Simulation summary

KY2F7 [Cmmm] | PBEsol | unit cell volume (Z = 2): 336.0 Å³ | volume per atom: 16.80 Å³
type-I clathrate Ag3Ba4Si20 | r2SCAN | unit cell volume (54 atoms): 1160 Å³
cubic ZnKF3 | HSE06+D3 | unit cell volume (5 atoms): 66.00 Å³
orthorhombic Sr2Si [Pnma] | r2SCAN+rVV10 | unit cell volume (Z = 4): 394.8 Å³
Pt3Ni2Mn3 [Immm] | r2SCAN | unit cell volume: 217.9 Å³ | number of formula units Z: 2
Li2TiHf [P4mm] | PBEsol | unit cell volume: 77.05 Å³ | number of formula units Z: 1
Ga3As2N [Cc] | PET-OMat-S (machine-learned potential) | unit cell volume: 452.8 Å³ | number of formula units Z: 4
Sn2AuPd2Cu [P-3m1] | PET-OMat-S (machine-learned potential) | unit cell volume (6 atoms): 105.8 Å³
Pt2LaO4 [P4_2/mmc] | r2SCAN | unit cell volume: 202.4 Å³ | number of formula units Z: 2
Cu2CaSi2N [I4/mmm] | r2SCAN | unit cell volume: 176.0 Å³ | number of formula units Z: 2
LaTaNbRu2 [I-4m2] | r2SCAN | unit cell volume (Z = 2): 208.7 Å³
Ga4AuAg [P4/mmm] | PET-OMAD-S (machine-learned potential) | unit cell volume (6 atoms): 113.0 Å³